DFT results

Crystal, Symmetry, Method, Result
Co3Si5, No. 118, DFT-r2SCAN, cell volume (32 atoms) 377.0 Å³
Zn2TiSnO6, R3, rigid-ion Morse (force field), "cell volume (hexagonal axes, Z = 3) 316.9 Å³; volume per atom 10.56 Å³"
Sn2SeTe, No. 25, DFT-PBEsol, volume of the conventional unit cell 116.0 Å³; number of formula units Z 1
Al2CS, No. 160, DFT-PBEsol, "unit cell volume (hexagonal axes, 12 atoms) 184.6 Å³"
MgZnSiO4, No. 74, DFT-PBEsol, volume of the conventional unit cell 269.0 Å³; number of formula units Z 4; volume per atom 9.607 Å³
ordered In0.5Al0.5P0.25As0.75, No. 160, PET-OMat-S (machine-learned potential), "volume of the unit cell (hexagonal axes, 24 atoms) 616.7 Å³"
Sc2SiI2, No. 166, r2SCAN+rVV10, "unit cell volume (hexagonal axes, Z = 3) 421.6 Å³"
YGaAlN3, Imm2, RPBE, unit-cell volume 137.5 Å³; number of formula units Z 2; volume per atom 11.46 Å³
La4Cu2WO8Se2, No. 68, DFT-r2SCAN, unit cell volume 1121 Å³; number of formula units Z 4
Ca2LaY, P4mm, DFT-r2SCAN, cell volume V (Z = 1) 156.3 Å³; volume per atom 39.07 Å³
Ag2In3Bi, No. 42, DFT-r2SCAN, volume of the conventional unit cell (24 atoms) 569.9 Å³
Na3TaS4, I-43m, DFT-PBEsol, unit cell volume 355.6 Å³; number of formula units Z 2
HgPb3Sn2, No. 189, DFT-r2SCAN, volume of the conventional unit cell 173.6 Å³; number of formula units Z 1
LaMg11Hg, No. 12, DFT-r2SCAN, unit-cell volume (Z = 2) 612.0 Å³
Ba3UVS6, No. 167, r2SCAN+rVV10, "conventional cell volume (hexagonal axes, Z = 6) 1694 Å³"
NbW4Mo, No. 12, WC, conventional cell volume (12 atoms) 192.2 Å³
Au5InP, No. 123, DFT-r2SCAN, cell volume V 129.2 Å³; number of formula units Z 1; volume per atom 18.46 Å³
neodymium ditelluride, No. 129, B3LYP, unit-cell volume 194.9 Å³; number of atoms in the cell 6
palladium(II) sulfide, No. 194, DFT-HSE06, unit cell volume 63.82 Å³; number of atoms in the cell 4
TaSnS4, No. 10, r2SCAN+D3(BJ)-ATM, conventional cell volume 133.0 Å³; number of formula units Z 1; volume per atom 22.17 Å³
silver(I) iodide, No. 225, GFN1-xTB (tight binding), volume of the unit cell 231.4 Å³; number of atoms in the cell 8; volume per atom 28.92 Å³
Nb6VAl, No. 65, DFT-r2SCAN, conventional cell volume (Z = 2) 274.6 Å³; volume per atom 17.16 Å³
Ba3Sr4O7, No. 166, DFT-r2SCAN, "unit cell volume (hexagonal axes, 42 atoms) 792.5 Å³; volume per atom 18.87 Å³"
rock-salt magnesia, -, DFT-PBEsol, cell volume 75.11 Å³; number of atoms in the cell 8